Computed values

Within r2SCAN meta-GGA, Sn3Pd4Ca2 (Cmce, orthorhombic) is found to have a median-to-maximum ratio of the plasma frequencies along the three principal axes of 0.93, an α_sol (flat surface) of 34 %, a visible light transmission (VLT) at 10 nm film thickness of 42 %, a plasmonic quality factor −ε1/ε2 at 633 nm of 0.88, a reflectivity at 633 nm of 66 % and an absolute reflectance anisotropy between polarizations at 633 nm of 2 points. SnLi2Se3 (Cc, monoclinic) was studied in r2SCAN+rVV10, where its spontaneous electric polarisation (Ps) equals 48.0 μC cm⁻², its upper limit of the energy barrier to polarisation reversal equals 65.9 meV/atom, its upper bound on the polar well depth equals 24.2 meV/atom, its upper limit on the intrinsic ferroelectric switching field Esw equals 42.0 MV/cm and its energy of the nonpolar reference structure relative to the polar phase equals 24.2 meV/atom. Within LAK, Cu3Li (Pm-3m, cubic) ([110], [001] shear strain component = +3.6%) (remark: doubtful) is found to have an electronic density of states near the Fermi level (within about 0.2 eV) of 0.343 states/eV per atom and a mean carrier speed at the Fermi energy of 7.724 10⁵ m/s. lanthanum(III) tungstate (C2/c, monoclinic) was studied in HSE06 hybrid DFT, where its computed minimum direct band gap equals 5.43 eV. Al2Pt2RuCoTi2 (C222, orthorhombic) was studied in PET-OMat-S (machine-learned potential) (remark: doubtful: it relaxed to a cell whose proportions differ from the given one's by over 8%), where its bulk modulus equals 188 GPa. Fe2U3Ge7 (Cmmm, orthorhombic) was studied in r2SCAN meta-GGA, where its CIE L* equals 76, its a* (CIELAB colour) equals 3, its CIELAB b* equals 3 and its C* equals 4. Within r2SCAN with HSE06 band edges, antisite Zn on the S sublattice in zinc-blende ZnS (F-43m, cubic) (Δμ at the growth limit of lowest defect ΔHf) is found to have a defect formation energy at mid-gap of 2.85 eV. NaFe3(PO4)3 (C2/c) was studied in r2SCAN+U, where its G-modulus equals 52.6 GPa, its elastic modulus equals 136 GPa, its lateral contraction ratio ν equals 0.30, its ρ equals 3.72 g/cm3, its bulk modulus (K) equals 110 GPa and its universal elastic anisotropy index equals 0.61. Within r2SCAN meta-GGA, a crystalline Pt3W gate on amorphous ZrO2, interfacial oxygen 7 nm⁻² (remark: a learned potential made the glass) is found to have a vacuum work function of the electrode cleaved from the insulator of 6.451 eV and a work per unit area to separate the interface without relaxation of 2.573 J/m2. Within r2SCAN meta-GGA, AlIn3SbPAs2 (Cm, monoclinic) is found to have a formation energy from the elements of -0.36 eV atom⁻¹. Within r2SCAN meta-GGA, Y2ZnGa3 (Imm2) is found to have an absorptive part ε2 of the interband dielectric function averaged from 800 to 2500 nm of 20. Within DFT (PBEsol), Sn3GeRuP4 (P1, triclinic) is found to have a hole effective mass (harmonic mean over directions) of 0.817 mₑ and an alloy formation enthalpy from the P1 parent compounds Ge4RuP4 and Sn4RuP4 of 21.87 meV/atom. NbAgTl2Se4 (Fddd, orthorhombic) was studied in r2SCAN+rVV10, where its magnitude of CQ(Nb) equals 12.9 MHz, its frequency of the uppermost Nb NQR line equals 1.98 MHz, its zz component of the Se electric-field-gradient tensor in its principal axis system equals 11.3 ×10²¹ V/m² and its electric field gradient asymmetry η at the selenium nucleus equals 0.27. The Ag interstitial in a-O-Nb (28.6 at.% Nb, balance O) was studied in HSE06 hybrid DFT (remark: this method missed its lab check; a learned potential made the glass; only 3 of 6 sites gave a value; often inside a band), where its SD of vertical charge transition level from E_VBM across defect sites (q: +2 → +3) equals 0.04 eV. Within r2SCAN meta-GGA, Ni9HfGe2 (P4/mmm, tetragonal) is found to have a bulk modulus of 208 GPa. Zr3Ti2In3 (P63/mcm) was studied in r2SCAN meta-GGA, where its zz component of the Zr electric-field-gradient tensor in its principal axis system equals -3.72 ×10²¹ V/m², its electric field gradient asymmetry η at the zirconium nucleus equals 0.56, its magnitude of CQ(Zr) equals 15.8 MHz, its frequency of the uppermost Zr NQR line equals 4.50 MHz, its zz component of the Ti electric-field-gradient tensor in its principal axis system equals -3.06 ×10²¹ V/m² and its electric field gradient asymmetry η at the titanium nucleus equals 0.00. Al4InP2N3 (R3m, rhombohedral) was studied in PET-OMat-S (machine-learned potential), where its lowest zone-center optical phonon frequency (negative if imaginary) equals 59.78 cm-1. Within r2SCAN shifted to the HSE06 gap, Na2(H2SeO3)(SeO4)·H2O (Cmc21, orthorhombic) is found to have a refractive index for 589 nm light polarised parallel to the a-axis of 1.66, a refractive index for 589 nm light polarised parallel to the b-axis of 1.68 and an index of refraction along c at a wavelength of 589 nm of 1.63. A sheet of Ni3GeTe2 (bilayer, one layer rotated by 180°, Te directly above Ge) was studied in rVV10, where its electronic density of states near the Fermi level (within about 0.2 eV) equals 0.658 states/eV per atom and its bilayer binding energy equals 0.558 J/m2. Mn4Sc4Si7 (I4/mmm, tetragonal) was studied in r2SCAN meta-GGA, where its G-modulus equals 87 GPa. C6H7NO3 (P21/m, monoclinic) was studied in r2SCAN+rVV10, where its distance to the convex hull equals 318 meV/atom, its crystal binding energy relative to isolated atoms equals 4.77 eV atom⁻¹ and its ρ equals 1.55 g/cm3. Within r2SCAN meta-GGA, Ti3HfN4 (Cmmm, orthorhombic) is found to have a reflection dip wavelength λ_dip of 410 nm and a R at the reflectance dip of 10 %. Within r2SCAN+rVV10 with HSE06 band edges, C2/m Zn2V2O7(021) on P-4m2 Si3Ge(112) [diamond structure (110)] is found to have a valence-band offset (Zn2V2O7 minus Si3Ge) of -3.15 eV and a conduction-band offset (Zn2V2O7 minus Si3Ge) of -0.53 eV. Within r2SCAN meta-GGA, SnPtPrLi (F-43m, cubic) is found to have a formation energy from the elements of -0.91 eV atom⁻¹. AgCu4P3O12 (C2/c, monoclinic) was studied in r2SCAN meta-GGA, where its cell volume per atom equals 11.3 Å3/atom. Within r2SCAN meta-GGA, AlRu2Nb6 (C2/m, monoclinic) is found to have a zz component of the Ru electric-field-gradient tensor in its principal axis system of 7.09 ×10²¹ V/m², an electric field gradient asymmetry η at the ruthenium nucleus of 0.04, a magnitude of CQ(Ru) of 78.9 MHz, a frequency of the uppermost Ru NQR line of 23.7 MHz, a zz component of the Al electric-field-gradient tensor in its principal axis system of 1.22 ×10²¹ V/m² and an electric field gradient asymmetry η at the aluminum nucleus of 0.55. Rb3PuO4(OH)2·H2O (P21/c, monoclinic) was studied in r2SCAN meta-GGA, where its K/G equals 2.63, its speed of longitudinal sound waves equals 3.04 km s⁻¹, its transverse speed of sound equals 1.53 km s⁻¹, its average acoustic velocity equals 1.71 km s⁻¹, its Debye temperature (ΘD) equals 209 K and its κL,min equals 0.57 W/mK. Within r2SCAN+rVV10, CuSeO3 (P21/m) is found to have a single-crystal elastic constant C44 of 28.3 GPa, a single-crystal elastic constant C55 of 11.9 GPa, a single-crystal elastic constant C66 of 10.9 GPa, a single-crystal elastic constant C15 of 0.4 GPa, a single-crystal elastic constant C25 of -10.3 GPa and a single-crystal elastic constant C35 of 8.2 GPa. Within HSE06 hybrid DFT, interstitial S in Dy2OS2 (Pnma) (remark: 4f levels left out) is found to have a (+2/0) level relative to the valence band maximum of 0.41 eV, a (+2/0) level's depth below the conduction band minimum of 2.72 eV, a (0/−2) level relative to the valence band maximum of 2.38 eV and a (0/−2) level's depth below the conduction band minimum of 0.75 eV. Within r2SCAN meta-GGA, GaTa6Sb (Pm-3, cubic) is found to have a zz component of the Ta electric-field-gradient tensor in its principal axis system of -6.13 ×10²¹ V/m², an electric field gradient asymmetry η at the tantalum nucleus of 0.52, a magnitude of CQ(Ta) of 470 MHz, a frequency of the uppermost Ta NQR line of 97.8 MHz, a zz component of the Ga electric-field-gradient tensor in its principal axis system of 0.00 ×10²¹ V/m² and a zz component of the Sb electric-field-gradient tensor in its principal axis system of 0.00 ×10²¹ V/m². Within r2SCAN+rVV10, Au2AsTe (Cm, monoclinic) is found to have a D(EF) of 0.31 per eV per atom. Al8La3Ca (R3m, rhombohedral) was studied in r2SCAN meta-GGA, where its (ρλ)_max (worst transport axis) equals 21.9 ×10⁻¹⁶ Ω m².